Simulation summary

Compound	Space group	Functional	Calculated minimum vertical band gap [eV]
C4Cl3CoO4Si	R3, #146	PBEsol0	6.189